Computed values

LDA run on BaMoO4 (space group P21/m) finished: volume of the conventional unit cell (12 atoms) = 189.2 Å³
PBEsol run on Ca2SnTiO6 (space group P4/mmm) finished: unit cell volume = 122.1 Å³, number of atoms in the cell = 10, volume per atom = 12.21 Å³